Simulation summary

- CdPo in F4̄3m: r2SCAN+rVV10 cadmium phonon band centre 92 cm⁻¹, polonium phonon band centre 76 cm⁻¹
- cubic perovskite SrNiO₃: r2SCAN+U mean vibrational frequency 247 cm⁻¹, Debye temperature from the mean phonon frequency 474 K, zero-point vibrational energy 45.9 meV atom⁻¹, specific heat capacity at constant volume cV (T = 298 K) 0.560 J/(g K)
- TbAl in Pbcm: DFT (r2SCAN) terbium phonon band centre 90 cm⁻¹, aluminum phonon band centre 234 cm⁻¹
- Gd₄Ru₆O₁₉ in I23: DFT (r2SCAN) mean vibrational frequency 358 cm⁻¹, Debye temperature from the mean phonon frequency 686 K, largest frequency gap in the phonon band structure 65 cm⁻¹, zero-point vibrational energy 66.5 meV atom⁻¹, specific heat capacity at constant volume cV (T = 298 K) 0.358 J/(g K)